Simulation summary

rev-vdW-DF2 run on I6PbTh (space group No. 149) finished: conventional cell volume (Z = 1) = 361.9 Å³
rVV10 run on NiTaTe2 (space group No. 53) finished: volume of the conventional unit cell (Z = 4) = 375.4 Å³
DFT (PBEsol) run on GePd4V (space group No. 187) finished: cell volume V (Z = 1) = 86.78 Å³
DFT (PBEsol) run on Zr2SiGe (space group Pmn21) finished: volume of the conventional unit cell = 142.3 Å³, number of atoms in the cell = 8
PET-OMAD-S (machine-learned potential) run on AsPSiZn (space group No. 156) finished: unit-cell volume (Z = 1) = 81.10 Å³
DFT (PBE) run on InGaAlAs3 (space group P3m1) finished: unit cell volume (Z = 1) = 153.6 Å³, volume per atom = 25.60 Å³
r2SCAN meta-GGA run on AlCo3Zr2 (space group No. 166) finished: volume of the unit cell (hexagonal axes) = 255.0 Å³, number of atoms in the cell = 18
r2SCAN meta-GGA run on 6R-CaSi2 finished: conventional cell volume (hexagonal axes, 18 atoms) = 393.3 Å³
SevenNet-0 (machine-learned potential) run on GeSi4Sn3 (space group No. 35) finished: unit-cell volume = 414.9 Å³, number of formula units Z = 2
PET-MAD-S 1.6 (machine-learned potential) run on Cd4ZnSTe4 (space group Imm2) finished: unit cell volume = 633.9 Å³, number of formula units Z = 2, volume per atom = 31.70 Å³
PET-MAD-S 1.6 (machine-learned potential) run on FeB2 (space group P63/mmc) finished: cell volume = 45.39 Å³, number of atoms in the cell = 6
r2SCAN meta-GGA run on NNd2 (space group No. 166) finished: cell volume V (hexagonal axes, Z = 3) = 220.2 Å³
r2SCAN meta-GGA run on K2TaNb3O11 (space group P1) finished: unit cell volume = 214.2 Å³, number of formula units Z = 1
DFT (PBEsol) run on AuCa2N (space group No. 63) finished: unit cell volume (16 atoms) = 305.8 Å³, volume per atom = 19.11 Å³
DFT (PBEsol) run on AsGa4N2Sb (space group No. 25) finished: unit cell volume (Z = 1) = 142.8 Å³, volume per atom = 17.86 Å³
PET-OMat-S (machine-learned potential) run on C2InSSc4 (space group No. 187) finished: volume of the conventional unit cell = 137.8 Å³, number of atoms in the cell = 8
PET-OMat-S (machine-learned potential) run on TlSe-type InTe2Tl finished: volume of the conventional unit cell (16 atoms) = 558.3 Å³, volume per atom = 34.90 Å³
DFT (PBEsol) run on Li2SiSn3Te6 (space group No. 12) finished: conventional cell volume = 638.0 Å³, number of formula units Z = 2
PET-OMAD-S (machine-learned potential) run on SSb2Sc3 (space group No. 164) finished: unit cell volume = 130.7 Å³, number of formula units Z = 1, volume per atom = 21.78 Å³
r2SCAN meta-GGA run on Na2HgPb (space group F-43m) finished: volume of the conventional unit cell = 399.5 Å³, number of atoms in the cell = 16
r2SCAN+rVV10 run on Al4Co5Mo2Ni (space group No. 139) finished: unit cell volume (24 atoms) = 280.7 Å³
DFT (PBEsol) run on BrCl3Fr3K (space group No. 38) finished: unit-cell volume (Z = 2) = 666.5 Å³, volume per atom = 41.65 Å³
revTPSS run on Pd2V3 (space group No. 139) finished: unit cell volume (Z = 2) = 136.9 Å³
SCAN run on B2La2N2NiRh (space group No. 115) finished: unit cell volume = 106.7 Å³, number of atoms in the cell = 8, volume per atom = 13.34 Å³